Formula & Symmetry & Theory & Result \\
\hline
lead bismuth selenide Pb$_{2}$Bi$_{2}$Se$_{5}$ & P-3m1 & r2SCAN+rVV10 & ∂E$_{g}$/∂p -126 meV/GPa; calculated bandgap volume deformation potential α$_{V}$ 4.77 eV; calculated derivative of the smallest direct gap with respect to ln V 4.77 eV; K 37.8 GPa \\
cesium bismuth molybdenum oxide Cs$_{5}$BiMo$_{4}$O$_{16}$ & C2/c & DFT (r2SCAN) & ∂E$_{g}$/∂p -21.1 meV/GPa; calculated bandgap volume deformation potential α$_{V}$ 0.57 eV; calculated derivative of the smallest direct gap with respect to ln V 0.57 eV; K 27.1 GPa \\
lithium niobium oxide Li$_{8}$Nb$_{2}$O$_{9}$ & P-1 & DFT (r2SCAN) & ∂E$_{g}$/∂p 14.9 meV/GPa; calculated bandgap volume deformation potential α$_{V}$ -1.57 eV; calculated derivative of the smallest direct gap with respect to ln V -1.75 eV; K 106 GPa \\
C$_{26}$H$_{36}$N$_{2}$O$_{4}$ & P-1 & r2SCAN+rVV10 & ∂E$_{g}$/∂p -220 meV/GPa; calculated bandgap volume deformation potential α$_{V}$ 2.33 eV; calculated derivative of the smallest direct gap with respect to ln V 2.35 eV; K 10.6 GPa \\
C$_{9}$H$_{9}$FN$_{2}$O & P-1 & r2SCAN+rVV10 & ∂E$_{g}$/∂p -59.4 meV/GPa; calculated bandgap volume deformation potential α$_{V}$ 0.78 eV; calculated derivative of the smallest direct gap with respect to ln V 0.97 eV; K 13.2 GPa \\
yttrium vanadium oxide Y$_{2}$V$_{3}$O$_{9}$ & P2$_{1}$ & r2SCAN+U & ∂E$_{g}$/∂p -16.7 meV/GPa; calculated bandgap volume deformation potential α$_{V}$ 2.71 eV; calculated derivative of the smallest direct gap with respect to ln V 2.85 eV; d ln μ/d ln V of the magnetic moment μ 0.35; K 162 GPa \\
lanthanum magnesium platinum oxide La$_{2}$MgPtO$_{6}$ & P2$_{1}$/c & DFT (r2SCAN) & ∂E$_{g}$/∂p 24.5 meV/GPa; calculated bandgap volume deformation potential α$_{V}$ -3.84 eV; calculated derivative of the smallest direct gap with respect to ln V -4.09 eV; K 156 GPa \\
Ba(IO3)2 & C2/c & DFT (r2SCAN) & ∂E$_{g}$/∂p -65.6 meV/GPa; calculated bandgap volume deformation potential α$_{V}$ 1.50 eV; calculated derivative of the smallest direct gap with respect to ln V 1.22 eV; K 22.8 GPa \\